| formula | space group | functional | result |
|---|---|---|---|
| monoclinic NaLiSi₃O₇ | Cc, no. 9 | r²SCAN | cell volume (48 atoms) 601.4 Å³ |
| tetragonal Ti₂WGa | P4/mmm, no. 123 | r²SCAN | volume of the unit cell (4 atoms) 63.20 Å³ |
| trigonal BaRuTaO₆ | P312, no. 149 | r²SCAN | unit-cell volume 138.2 Å³; number of atoms in the cell 9 |
| tetragonal Al₄BP₅ | I4̄m2, no. 119 | r²SCAN | volume of the unit cell (20 atoms) 372.5 Å³ |
| monoclinic Cs₂PbCd₂Se₄ | C2/m, no. 12 | r²SCAN | cell volume 603.2 Å³; number of formula units Z 2 |
| alpha-BaCr₂O₇ | - | r2SCAN+U | unit cell volume 2566 Å³; number of formula units Z 16 |
| rhombohedral Hf₅C₃P₂ | R3̄m, no. 166 | SOGGA | volume of the unit cell (hexagonal axes, 30 atoms) 424.5 Å³; volume per atom 14.15 Å³ |
| orthorhombic Ta₂WMo₂ | Fmm2, no. 42 | r2SCAN+SOC | unit-cell volume 330.1 Å³; number of formula units Z 4 |
| rock-salt InAs | Fm-3m | HSE06 | unit cell volume (8 atoms) 182.4 Å³; volume per atom 22.80 Å³ |
| trigonal TiOsSb | P31m, no. 157 | MACE-MPA-0 (machine-learned potential) | cell volume 164.1 Å³; number of atoms in the cell 9 |
| PdIn | Fm-3m | r²SCAN | unit cell volume (Z = 4) 159.9 Å³ |
| tetragonal Na₂CsNbO₄ | I4̄2m, no. 121 | r²SCAN | unit cell volume (16 atoms) 286.6 Å³; volume per atom 17.91 Å³ |